r2SCAN, harmonic gives BaTa2O6 [Pbam] an upper-to-lower edge frequency ratio of the lowest phonon band gap (r2SCAN, 1 if no gap) of 1.01, a vibrational zero-point energy at the r²SCAN level of 63.7 meV per atom and a vib. entropy (298 K, r2SCAN) of 199.8 J/(mol K).